First-principles data

* Pnma LaAsTe(001) on Fm-3m RbI(100): r2SCAN+rVV10 ideal work of separation 0.421 J/m2, closest atomic contact across the interface 3.41 Å, interface dipole Δ 0.852 eV
* Ba4Rh3C5 (space group C2/m): r2SCAN intraband plasma frequency 1.89 eV, root-mean-square Fermi velocity 2.77 ×10⁵ m/s, ρλ 41.9 ×10⁻¹⁶ Ω m², smallest principal plasma frequency 0.60 eV, maximum plasma frequency 2.73 eV, best-axis ρλ 20.8 ×10⁻¹⁶ Ω m²